We ran HSE on YAgTe2 [#164] and found that its unit cell volume is 115.6 Å³, its number of atoms in the cell is 4 and its volume per atom is 28.90 Å³.
When MnNi3Al2 [#123] is calculated with SevenNet-l3i5 (machine-learned potential), the cell volume V is 71.02 Å³ and the number of formula units Z is 1.
We ran HSE on hausmannite (Mn3O4) and found that its conventional cell volume is 314.4 Å³ and its number of formula units Z is 4.
We ran HISS on AgIn2BiI6 [#146] and found that its unit-cell volume (hexagonal axes, Z = 3) is 1257 Å³.